{"formula": "Ba2AuBi", "sg": "Fm-3m", "xc": "r2SCAN+rVV10", "volume of the unit cell (Z = 4) [Å³]": 567.4}
{"formula": "Ta2InAl", "sg": "#119", "xc": "rev-vdW-DF2", "volume of the unit cell (8 atoms) [Å³]": 146.2}
{"formula": "MnNpI6", "sg": "#162", "xc": "r2SCAN+U+rVV10", "volume of the unit cell [Å³]": 325.2, "number of atoms in the cell": 8}
{"formula": "Mg3HgSe4", "sg": "#65", "xc": "DFT-r2SCAN", "volume of the unit cell [Å³]": 344.1, "number of formula units Z": 2}
{"formula": "Sc2HfNbO", "sg": "#123", "xc": "DFT-r2SCAN", "volume of the unit cell (Z = 1) [Å³]": 86.30}
{"formula": "BaTaNbO6", "sg": "Pmc21", "xc": "DFT-r2SCAN", "volume of the unit cell [Å³]": 249.8, "number of atoms in the cell": 18}
{"formula": "SrScHfPt2", "sg": "#119", "xc": "DFT-PBEsol", "volume of the unit cell [Å³]": 227.6, "number of formula units Z": 2}
{"formula": "Au4GaSb", "sg": "#146", "xc": "DFT-PBEsol", "volume of the unit cell (hexagonal axes, 18 atoms) [Å³]": 342.5}
{"formula": "Mo2Si", "sg": "#140", "xc": "DFT-PBEsol", "volume of the unit cell [Å³]": 171.1, "number of atoms in the cell": 12}
{"formula": "Cu6InBi", "sg": "Pmm2", "xc": "DFT-r2SCAN", "volume of the unit cell (Z = 1) [Å³]": 119.4}
{"formula": "MgFeAg2", "sg": "#123", "xc": "DFT-r2SCAN", "volume of the unit cell (40 atoms) [Å³]": 649.6}
{"formula": "Cu4Zn2Si2SeS7", "sg": "#6", "xc": "DFT-r2SCAN", "volume of the unit cell [Å³]": 292.7, "number of atoms in the cell": 16}